DFT-r2SCAN predicts that hexagonal Sc6RhSb2 [P-62m, #189] has an ε2^inter(3 eV) of 15 and an ε2^inter(5 eV) of 7.7.